Computed values

According to r2SCAN+rVV10, YZrTe3 (C2/m) has an enthalpy of formation of -1.29 eV atom⁻¹.
At the DFT-r2SCAN level, CaBi2Ta2O9 (Cmc21) shows an rms displacement u_rms of Ca along [100] at T = 298 K of 0.082 Å, a b-axis RMS displacement of Ca at 298 K of 0.078 Å, an rms displacement of Ca along c at 298 K of 0.079 Å, an rms displacement u_rms of Bi along [100] at T = 298 K of 0.089 Å, a b-axis RMS displacement of Bi at 298 K of 0.085 Å and an rms displacement of Bi along c at 298 K of 0.092 Å.
At the DFT-r2SCAN level, Sc8As4PS3 (R-3m) shows a Sc 3d orbital occupancy per atom of 1.8, a mean energy of the filled scandium 3d states measured from the Fermi level of -3.39 eV, an As 4s orbital occupancy per atom of 1.6, a mean energy of the filled arsenic 4s states measured from the Fermi level of -11.49 eV, an As 4p orbital occupancy per atom of 4.1 and a mean energy of the filled arsenic 4p states measured from the Fermi level of -3.32 eV.
At the HSEsol level, the (110) facet of RhNi3Al4 (P4/mmm) (slab thickness = 4.1 Å) (remark: doubtful: it includes the strain energy of another functional's geometry) shows a γ_surf of 2.07 J m-2.